DFT-r2SCAN gives CoRhZnGe in F-43m a hull distance of 74 meV per atom, a cohesion energy of 4.14 eV atom⁻¹, a density of states at the Fermi level of 0.27 per eV per atom, a band value of the electronic specific heat coefficient of 2.60 mJ/(mol K²) and a calculated density of 9.80 g cm⁻³.
DFT-r2SCAN predicts that Nb2Mo8Ga in C2/m has a hull distance of 96 meV per atom, a cohesion energy of 5.56 eV atom⁻¹, a density of states at the Fermi level of 0.64 per eV per atom, a band value of the electronic specific heat coefficient of 16.7 mJ/(mol K²) and a calculated density of 9.69 g cm⁻³.